Simulation summary

compound & symmetry & case & theory & remark & effective mass of electrons [m₀] \\
\hline
monoclinic GaAlSe3 & Cc, monoclinic & - & PBEsol & - & 0.17 \\
monoclinic TlHgPF6 & Cm, monoclinic & - & r2SCAN+rVV10 & - & 0.61 \\
C10H11NTe & P-1 & - & HSE06+D3(BJ) & - & 2.16 \\
orthorhombic Li2MgBr4 & Cmmm, orthorhombic & - & PBEsol & - & 0.30 \\
CsRbNiC2 & P-6m2 & - & r²SCAN & doubtful & 0.30 \\
orthorhombic CaGa2S4 & Cccm, orthorhombic & - & r²SCAN & - & 0.52 \\
Tl2Hf(BO3)2 & R-3m & - & r2SCAN+rVV10 & - & 1.10 \\
rhombohedral Pb3As2Te2S4 & R-3m, rhombohedral & - & r2SCAN+rVV10 & - & 0.21 \\
Mn2NbTe3 & P21/m & - & r2SCAN+rVV10 & - & 1.40 \\
MgAgAs-type TiPtGe & - & (110)-plane biaxial strain: +2.4%, cell clamped out of plane & MS2 & doubtful & 0.59 \\
α-BiBr & - & - & r2SCAN+rVV10 & - & 0.25 \\
K2Zn(SO4)2·6H2O & P21/c & - & r²SCAN & - & 0.53 \\
monoclinic RbUOBr4 & C2/m, monoclinic & - & r2SCAN+rVV10 & - & 17.00 \\
tetragonal AgMg2InS4 & I-42m, tetragonal & - & r²SCAN & - & 0.25 \\
tetragonal ordered RbBaAs0.5Sb0.5 & P4mm, tetragonal & - & r²SCAN & - & 0.29 \\
Li2S2 & P42/mnm & - & r²SCAN & - & 0.60 \\
tetragonal LiCu2SbS4 & I-42m, tetragonal & - & HSEsol & - & 0.26 \\
tetragonal ordered CsTa0.25Nb0.75N2 & P-4, tetragonal & - & PBEsol & - & 0.44 \\
Na2Cd3Si3O10 & C2/c & - & r²SCAN & - & 0.43 \\
Fr2TlCeF6 & Fm-3m & - & r2SCAN+U & - & 3.10 \\
orthorhombic K2TeI2Br2 & Pmmn, orthorhombic & - & WC & - & 0.57 \\
C8H9NO4S & P-1 & - & r2SCAN+rVV10 & - & 5.60 \\
Mn2SiO3(OH)2·H2O & Pca21 & - & r2SCAN+U+rVV10 & - & 0.44 \\
trigonal Hf2CN4 & P-3m1, trigonal & - & r²SCAN & - & 0.90 \\
triclinic Y7FeBr12 & P-1, triclinic & - & r2SCAN+rVV10 & - & 5.80 \\
rhombohedral Li2SeI6 & R-3, rhombohedral & - & r2SCAN+rVV10 & - & 1.80 \\
cubic Li9NSe3 & Pm-3m, cubic & - & r²SCAN & - & 0.35 \\
cubic Ca6SnO8 & Fm-3m, cubic & - & r²SCAN & - & 0.43 \\
cubic ThTaN3 & Pm-3m, cubic & - & r²SCAN & - & 0.22 \\
triclinic Li8Mn2Pa2O11 & P1, triclinic & - & r2SCAN+U & - & 4.50 \\
cubic Cs2NaInH6 & Fm-3m, cubic & - & r²SCAN & - & 0.37 \\
rhombohedral K2LiSb & R3m, rhombohedral & - & optB88-vdW & - & 0.15 \\